Computed values

[r²SCAN] FePdAu2 [P4/mmm]: energy above the convex hull = 57 meV/atom, E_coh per atom = 3.93 eV per atom, DOS at the Fermi level = 0.45 per eV per atom, unenhanced Sommerfeld coefficient γ = 4.20 mJ/(mol K²), density = 14.78 g/cc, spin-orbit-corrected formation energy per atom = -0.048 eV per atom
[r2SCAN+rVV10] MgInAs [R-3m]: energy above the convex hull = 134 meV/atom, E_coh per atom = 2.89 eV per atom, DOS at the Fermi level = 0.17 per eV per atom, unenhanced Sommerfeld coefficient γ = 1.20 mJ/(mol K²), density = 4.73 g/cc
[r²SCAN] Mg4IrZn [I4/mcm]: energy above the convex hull = 64 meV/atom, E_coh per atom = 2.81 eV per atom, DOS at the Fermi level = 0.44 per eV per atom, unenhanced Sommerfeld coefficient γ = 6.18 mJ/(mol K²), density = 5.14 g/cc, spin-orbit-corrected formation energy per atom = -0.230 eV per atom
[r²SCAN] Mg3In [R-3m]: energy above the convex hull = 0.0 meV/atom, E_coh per atom = 2.00 eV per atom, DOS at the Fermi level = 0.40 per eV per atom, unenhanced Sommerfeld coefficient γ = 3.76 mJ/(mol K²), density = 3.51 g/cc
[r2SCAN+rVV10] WOI2Br2 [C2/m]: energy above the convex hull = 1 meV/atom, E_coh per atom = 3.67 eV per atom, DOS at the Fermi level = 0.05 per eV per atom, unenhanced Sommerfeld coefficient γ = 0.66 mJ/(mol K²), density = 6.00 g/cc, spin-orbit-corrected formation energy per atom = -0.814 eV per atom
[r²SCAN] Ti12PtIn3 [P4/mmm]: energy above the convex hull = 43 meV/atom, E_coh per atom = 4.60 eV per atom, DOS at the Fermi level = 0.50 per eV per atom, unenhanced Sommerfeld coefficient γ = 18.9 mJ/(mol K²), density = 6.39 g/cc, spin-orbit-corrected formation energy per atom = -0.282 eV per atom
[r2SCAN+rVV10] Ba2Pd4SnBi3 [P-4m2]: energy above the convex hull = 29 meV/atom, E_coh per atom = 4.05 eV per atom, DOS at the Fermi level = 0.53 per eV per atom, unenhanced Sommerfeld coefficient γ = 12.4 mJ/(mol K²), density = 9.41 g/cc, spin-orbit-corrected formation energy per atom = -0.682 eV per atom
[r2SCAN+rVV10] RuCl2F5 [P-1]: energy above the convex hull = 54 meV/atom, E_coh per atom = 3.17 eV per atom, DOS at the Fermi level = 0.32 per eV per atom, unenhanced Sommerfeld coefficient γ = 5.92 mJ/(mol K²), density = 3.21 g/cc
[r²SCAN] Ti2IrAl [F-43m]: energy above the convex hull = 62 meV/atom, E_coh per atom = 5.80 eV per atom, DOS at the Fermi level = 0.55 per eV per atom, unenhanced Sommerfeld coefficient γ = 5.16 mJ/(mol K²), density = 8.68 g/cc, spin-orbit-corrected formation energy per atom = -0.776 eV per atom
[r²SCAN] Zr4AuGeC2 [P-6m2]: energy above the convex hull = 77 meV/atom, E_coh per atom = 6.50 eV per atom, DOS at the Fermi level = 0.46 per eV per atom, unenhanced Sommerfeld coefficient γ = 8.72 mJ/(mol K²), density = 8.14 g/cc, spin-orbit-corrected formation energy per atom = -0.844 eV per atom
[r²SCAN] CsAuGa2 [Cmcm]: energy above the convex hull = 35 meV/atom, E_coh per atom = 2.71 eV per atom, DOS at the Fermi level = 0.48 per eV per atom, unenhanced Sommerfeld coefficient γ = 4.48 mJ/(mol K²), density = 6.70 g/cc, spin-orbit-corrected formation energy per atom = -0.278 eV per atom
[r²SCAN] CoAuTe2 [R-3m]: energy above the convex hull = 69 meV/atom, E_coh per atom = 3.24 eV per atom, DOS at the Fermi level = 0.27 per eV per atom, unenhanced Sommerfeld coefficient γ = 2.52 mJ/(mol K²), density = 8.66 g/cc, spin-orbit-corrected formation energy per atom = -0.045 eV per atom
[r²SCAN] Ta15Ru [Pm-3m]: energy above the convex hull = 18 meV/atom, E_coh per atom = 7.93 eV per atom, DOS at the Fermi level = 1.11 per eV per atom, unenhanced Sommerfeld coefficient γ = 42.1 mJ/(mol K²), density = 16.52 g/cc, spin-orbit-corrected formation energy per atom = -0.077 eV per atom
[r²SCAN] HfTiAu2 [P4mm]: energy above the convex hull = 14 meV/atom, E_coh per atom = 4.99 eV per atom, DOS at the Fermi level = 0.51 per eV per atom, unenhanced Sommerfeld coefficient γ = 4.80 mJ/(mol K²), density = 14.23 g/cc, spin-orbit-corrected formation energy per atom = -0.547 eV per atom
[r²SCAN] YRu [Pm-3m]: energy above the convex hull = 37 meV/atom, E_coh per atom = 5.50 eV per atom, DOS at the Fermi level = 0.60 per eV per atom, unenhanced Sommerfeld coefficient γ = 2.84 mJ/(mol K²), density = 8.09 g/cc
[r²SCAN] ScMgRu [Cmcm]: energy above the convex hull = 36 meV/atom, E_coh per atom = 4.35 eV per atom, DOS at the Fermi level = 0.45 per eV per atom, unenhanced Sommerfeld coefficient γ = 3.15 mJ/(mol K²), density = 5.34 g/cc